At the r2SCAN+rVV10 level, SrCu2O2(100) covered by TiTe2(0001) (remark: this method failed a lab check: work of separation) shows an ideal work of separation of 0.659 J/m².
At the r2SCAN+rVV10 level, Bi2O2Te(103) covered by BeTe(110) shows an ideal work of separation of 0.87 J/m², a shortest nearest-neighbor distance across the interface of 1.49 Å and an interface dipole (ID) of 0.88 eV.
According to r2SCAN+rVV10, F-43m ZnSe(110) on Pm-3m BaSnO3(110), fit 4 has an ideal work of separation of 0.634 J/m², a shortest nearest-neighbor distance across the interface of 1.79 Å and an interface dipole (ID) of -0.145 eV.
At the r2SCAN+rVV10 level, the interface between Pd(001) and TiO2(101) (rutile structure) (remark: this method failed a lab check: a work of adhesion's change between two substrates) shows an ideal work of separation of 1.34 J/m², a work of adhesion (capped at twice the metal surface energy) of 1.34 J/m² and an angle of contact of 111 deg.
At the r2SCAN+rVV10 level, HgCdTe2(100) [zincblende (110)] covered by ZrMo2(110) (remark: this method failed a lab check: work of separation) shows an ideal work of separation of 2.46 J/m².
At the r2SCAN+rVV10 level, the interface between Sb(0001) and B2O3(01−11) (trigonal boria type) (remark: this method failed a lab check: a work of adhesion's change between two substrates) shows an ideal work of separation of 0.180 J/m², a work of adhesion (capped at twice the metal surface energy) of 0.178 J/m² and an angle of contact of 114 deg.
According to r2SCAN+rVV10, TeO2(110) covered by PbSe(111) has an ideal work of separation of 0.75 J/m², a shortest nearest-neighbor distance across the interface of 2.30 Å and an interface dipole (ID) of 0.29 eV.
At the r2SCAN+rVV10 level, CdZnTe2(001) [zincblende (100)] covered by NdOCl(001) shows an ideal work of separation of 0.19 J/m², a shortest nearest-neighbor distance across the interface of 2.85 Å and an interface dipole (ID) of -0.28 eV.
According to r2SCAN+rVV10, AlF3(10-14) covered by GaP(110) has an ideal work of separation of 0.68 J/m², a shortest nearest-neighbor distance across the interface of 2.03 Å and an interface dipole (ID) of -1.49 eV.
At the r2SCAN+rVV10 level, MgF2(101) covered by FePt(101) (remark: this method failed a lab check: work of separation) shows an ideal work of separation of 1.17 J/m².
According to r2SCAN+rVV10, tetragonal BaTiO3(110) covered by Ge2Sb2Te5(0001) has an ideal work of separation of 0.322 J/m², a shortest nearest-neighbor distance across the interface of 2.81 Å and an interface dipole (ID) of 0.0528 eV.
According to r2SCAN+rVV10, AlN(11-20) covered by trigonal La2O3(01-11) has an ideal work of separation of 2.39 J/m², a shortest nearest-neighbor distance across the interface of 1.83 Å and an interface dipole (ID) of -1.78 eV.
At the r2SCAN+rVV10 level, the interface between CuZn(110) and ZrSi(210) (FeB type) shows an ideal work of separation of 2.59 J/m², a work of adhesion (capped at twice the metal surface energy) of 2.59 J/m², an angle of contact of 53 deg and an equilibrium interfacial distance d_0 of 1.81 Å.
According to r2SCAN+rVV10, CdCl2(0001) covered by Nb2B3(010) (remark: this method failed a lab check: work of separation) has an ideal work of separation of 1.37 J/m².
At the r2SCAN+rVV10 level, RbTmS2(0001) covered by AlInP2(100) [zincblende (110)], lattice match 3 shows an ideal work of separation of 0.246 J/m², a shortest nearest-neighbor distance across the interface of 3.39 Å and an interface dipole (ID) of 2.66 eV.
At the r2SCAN+rVV10 level, I-42d ZnGeP2(110) on I-42d AgGaS2(110) shows a work of separation W_sep of 0.88 J/m², a distance between the closest film and substrate atoms of 2.12 Å and an interfacial dipole step Δ_dip of -0.05 eV.
At the r2SCAN+rVV10 level, Cu(110) covered by Nb4AlC3(0001), lattice match 4 shows an ideal work of separation of 3.70 J/m², a shortest nearest-neighbor distance across the interface of 2.44 Å and a work function difference (film minus the substrate) of 0.0802 eV.
At the r2SCAN+rVV10 level, Sr2ZnN2(001) covered by Cu2S(101) shows an ideal work of separation of 1.06 J/m², a shortest nearest-neighbor distance across the interface of 1.80 Å and an interface dipole (ID) of 2.68 eV.
According to r2SCAN+rVV10, MgGeAs2(001) covered by KCl(100) has an ideal work of separation of 0.413 J/m², a shortest nearest-neighbor distance across the interface of 2.48 Å and an interface dipole (ID) of -2.05 eV.
At the r2SCAN+rVV10 level, ZnTe(100) covered by YCuS2(100) shows an ideal work of separation of 0.416 J/m², a shortest nearest-neighbor distance across the interface of 2.34 Å and an interface dipole (ID) of -0.252 eV.
According to r2SCAN+rVV10, InI(010) covered by NiAs(10-10) (remark: this method failed a lab check: work of separation) has an ideal work of separation of 0.436 J/m².
According to r2SCAN+rVV10, Sr3Sn2O7(100) covered by W2B(001) (remark: this method failed a lab check: work of separation) has an ideal work of separation of 1.58 J/m².
According to r2SCAN+rVV10, Ca(111) covered by PdCoO2(01-12) has an ideal work of separation of 2.68 J/m², a shortest nearest-neighbor distance across the interface of 2.12 Å and a work function difference (film minus the substrate) of 1.87 eV.
According to r2SCAN+rVV10, P21/c Pt5Se4(001) on P4/mmm MnAl(201) has an ideal work of separation of 2.14 J/m², a shortest nearest-neighbor distance across the interface of 2.40 Å and a work function difference (film minus the substrate) of 1.22 eV.